Computed values

ZrPtCuAl (F-43m) by LDA → conventional cell volume (16 atoms) 244.1 Å³